- cubic yttrium(III) oxide: DFT-r2SCAN cell volume V (Z = 16) 1194 Å³, volume per atom 14.93 Å³
- TiTaSi<sub>4</sub> in P2<sub>1</sub>/m: PET-MAD-S 1.6 (machine-learned potential) cell volume V (Z = 2) 172.2 Å³
- wurtzite cadmium(II) sulfide in P6<sub>3</sub>mc: SevenNet-0 (machine-learned potential) cell volume V (Z = 2) 105.1 Å³, volume per atom 26.27 Å³
- Li<sub>5</sub>FBr<sub>4</sub> in I4/mmm: DFT-PBE cell volume V 411.0 Å³, number of atoms in the cell 20
- Ge<sub>2</sub>SeS in Pmc2<sub>1</sub>: rVV10 cell volume V 189.0 Å³, number of formula units Z 2
- CoCu<sub>7</sub> in P2<sub>1</sub>/m: MEAM (force field) cell volume V 188.4 Å³, number of atoms in the cell 16
- WRe<sub>3</sub> in P-6m2: DFT-PBEsol cell volume V (4 atoms) 59.60 Å³
- Rb<sub>3</sub>CrBr<sub>6</sub> in I4/mmm: DFT-PBEsol cell volume V (Z = 2) 778.8 Å³
- U4ZrTi in Pmmm: DFT-PBE cell volume V 118.4 Å³, number of formula units Z 1
- rhenium(VI) oxide (ReO<sub>3</sub>) in P6<sub>3</sub>22: DFT-PBEsol cell volume V (8 atoms) 90.48 Å³, volume per atom 11.31 Å³
- K2(NH3)H2 in Cm: rev-vdW-DF2 cell volume V 247.8 Å³, number of atoms in the cell 16
- Ba2SrAs2 in P-3m1: DFT-PBEsol cell volume V (5 atoms) 176.0 Å³, volume per atom 35.20 Å³
- Sr<sub>2</sub>HfTiSe<sub>6</sub> in P4mm: SevenNet-0 (machine-learned potential) cell volume V 278.6 Å³, number of atoms in the cell 10
- FeRh<sub>4</sub>Si<sub>2</sub> in R-3m: DFT-r2SCAN cell volume V (hexagonal axes) 286.3 Å³, number of atoms in the cell 21
- Ag2Cu2AlInGa2Se4Te4 in C2: DFT-HSE06 cell volume V 867.4 Å³, number of atoms in the cell 32
- SrCdAsBr in Pmm2: DFT-PBEsol cell volume V 118.8 Å³, number of atoms in the cell 4
- PbHg<sub>3</sub>SSe<sub>3</sub> in P3m1: DFT-PBEsol cell volume V (8 atoms) 240.7 Å³
- Cd3ZnTeSe3 in R3m: PET-OMAD-S (machine-learned potential) cell volume V (hexagonal axes) 672.7 Å³, number of formula units Z 3
- strontium molybdenum trioxide (SrMoO<sub>3</sub>) in C2/m: DFT-r2SCAN cell volume V 250.4 Å³, number of atoms in the cell 20
- Ir<sub>3</sub>ZnGa<sub>2</sub> in P4/mmm: PET-OMat-S (machine-learned potential) cell volume V (6 atoms) 84.84 Å³
- W<sub>3</sub>Mo<sub>2</sub> in C2/m: PET-OMAD-S (machine-learned potential) cell volume V 155.6 Å³, number of formula units Z 2
- Ba2SSe in R-3m: PET-OMat-S (machine-learned potential) cell volume V (hexagonal axes, 12 atoms) 425.6 Å³, volume per atom 35.47 Å³
- Zr<sub>3</sub>Ni<sub>4</sub>Sb<sub>2</sub>As<sub>2</sub> in I-42m: MACE-MPA-0 (machine-learned potential) cell volume V (Z = 2) 415.7 Å³
- Mo<sub>6</sub>Mn<sub>6</sub>C in Fd-3m: DFT-PBE cell volume V 1320 Å³, number of formula units Z 8
- anhydrous magnesium sulfate (MgSO<sub>4</sub>) in Cmcm: DFT-HSE06 cell volume V 291.8 Å³, number of formula units Z 4
- CsKAuSb in Ama2: DFT-PBEsol cell volume V (Z = 4) 592.1 Å³
- Ba<sub>2</sub>Sc<sub>2</sub>Te<sub>5</sub> in C2/m: DFT-r2SCAN cell volume V (Z = 4) 1317 Å³
- ZrCuSiAs in P4/nmm: optB86b-vdW cell volume V (8 atoms) 128.7 Å³
- Cr3Si in Pm-3n: r²SCAN0 cell volume V 118.5 Å³, number of formula units Z 2
- Heusler LiAg<sub>2</sub>Sn in Fm-3m: DFT-r2SCAN cell volume V (16 atoms) 289.9 Å³
- Ba<sub>2</sub>As<sub>2</sub>O<sub>5</sub> in P2<sub>1</sub>/c: DFT-r2SCAN cell volume V 320.0 Å³, number of atoms in the cell 18
- Ba<sub>2</sub>Ge<sub>2</sub>S<sub>3</sub>Se<sub>3</sub> in C2/m: rev-vdW-DF2 cell volume V 493.4 Å³, number of formula units Z 2, volume per atom 24.67 Å³